First-principles data

With r²SCAN, we obtain for Pd₂Ag₂Al (#139) a lowest zone-center optical phonon frequency (negative if imaginary) of 80.43 cm^-1.